DFT results

tetragonal Hf3TaCN3 (P4/mmm, #123) | PBEsol | volume of the unit cell (Z = 1): 90.44 Å³ | volume per atom: 11.30 Å³
trigonal ScSiTe (P-3m1, #164) | r²SCAN | volume of the unit cell: 150.4 Å³ | number of atoms in the cell: 6 | volume per atom: 25.06 Å³
cubic Mg6ZrTe8 (Fm-3m, #225) | PBEsol | volume of the unit cell: 1632 Å³ | number of atoms in the cell: 60
WB4 (P63/mmc) | LDA | volume of the unit cell (10 atoms): 80.61 Å³